## In2PSb [P3m1]
PBE results
unit-cell volume: 125.1 Å³
number of formula units Z: 1

## FeScW2O8 [P-1]
r2SCAN+U results
unit cell volume (24 atoms): 276.2 Å³
volume per atom: 11.51 Å³

## orthorhombic AgCd2AlSe4 [#38]
PBEsol results
remark: doubtful: it relaxed to a cell whose proportions differ from the given one's by over 8%
unit cell volume (Z = 2): 424.5 Å³

## tetragonal ordered SnS0.5Se0.5 [#123]
PBEsol results
unit cell volume (4 atoms): 104.3 Å³

## orthorhombic InAlPAs [#31]
PBE results
cell volume V: 199.2 Å³
number of formula units Z: 2
volume per atom: 24.91 Å³

## rock-salt NaBr [Fm-3m]
vdW-DF2 results
conventional cell volume: 220.9 Å³
number of formula units Z: 4
volume per atom: 27.61 Å³

## zinc-blende SiGe
r²SCAN results
unit-cell volume: 170.4 Å³
number of formula units Z: 4
volume per atom: 21.30 Å³

## monoclinic CaSnHgO2Cl2 [#8]
PBEsol results
cell volume (14 atoms): 276.5 Å³
volume per atom: 19.75 Å³

## orthorhombic Fe5Pt4Ni [#47]
PBEsol results
unit cell volume: 129.4 Å³
number of formula units Z: 1

## MgSc3Cu2 [P4/mmm]
OFR2 results
cell volume V: 112.9 Å³
number of formula units Z: 1

## monoclinic SbVS4 [#10]
PBE+D3(BJ) results
remark: doubtful
cell volume: 118.2 Å³
number of formula units Z: 1
volume per atom: 19.70 Å³

## C15 HfW2 [Fd-3m]
r2SCAN+rVV10 results
unit-cell volume: 433.2 Å³
number of formula units Z: 8
volume per atom: 18.05 Å³

## tetragonal Pd10Pb2BiSb [#139]
r²SCAN results
conventional cell volume: 510.7 Å³
number of formula units Z: 2

## monoclinic InGaSnTe [#9]
r2SCAN+rVV10 results
cell volume: 520.2 Å³
number of formula units Z: 4

## CaTmInCl6 [P-31c]
r2SCAN+rVV10 results
unit cell volume (18 atoms): 547.0 Å³

## tetragonal BaPbZr2O6 [#123]
WC results
unit cell volume (10 atoms): 144.5 Å³
volume per atom: 14.45 Å³

## cubic La3NiCl3 [#214]
r2SCAN+rVV10 results
unit cell volume (56 atoms): 1603 Å³

## cubic PdAgZn4 [#216]
r²SCAN results
cell volume: 345.4 Å³
number of formula units Z: 4

## Cu2ClI [Pmc21]
GFN1-xTB (tight binding) results
conventional cell volume: 200.7 Å³
number of formula units Z: 2

## rhombohedral Ru3PtAl4 [#166]
PBEsol results
cell volume (hexagonal axes): 319.1 Å³
number of atoms in the cell: 24

## Na2VF6 [P-3m1]
PET-OMat-S (machine-learned potential) results
unit cell volume: 117.2 Å³
number of atoms in the cell: 9

## rhombohedral Lu3Pt4 [#148]
r²SCAN results
conventional cell volume (hexagonal axes, 42 atoms): 814.0 Å³

## tetragonal ordered ZnGe0.5Si0.5As2 [#121]
PBEsol results
unit cell volume: 349.1 Å³
number of atoms in the cell: 16

## orthorhombic BiInSe [#62]
r2SCAN+rVV10 results
volume of the conventional unit cell: 367.9 Å³
number of atoms in the cell: 12